Computed values

r2SCAN meta-GGA run on hexagonal PdMnGe in P6̄2m finished: imaginary dielectric function ε2 (interband only) at 0.5 eV = 38, imaginary dielectric function ε2 (interband only) at 0.75 eV = 28, imaginary dielectric function ε2 (interband only) at 1 eV = 29, imaginary dielectric function ε2 (interband only) at 1.25 eV = 25, imaginary dielectric function ε2 (interband only) at 1.5 eV = 21, imaginary dielectric function ε2 (interband only) at 2 eV = 17
r2SCAN meta-GGA run on fluorpyromorphite (Pb₅P₃O₁₂F) finished: ΔE(VB1–VB2) = 0.00 eV
r2SCAN meta-GGA run on hafnium lead carbide MAX phase (remark: metallic, and in good metals electrons carry most of the heat) finished: κel at 300 K from the Wiedemann–Franz relation = 44 W/(m·K), B/G = 1.61, speed of longitudinal sound waves = 4.29 km/s, S-wave velocity VS = 2.50 km/s, average acoustic velocity = 2.77 km/s, ΘD = 315 K, theoretical minimum κL = 0.75 W/(m·K)
HSE06 hybrid DFT run on B2 InPd, -3% biaxial strain parallel to (111) finished: average volume per atom = 17 Å3/atom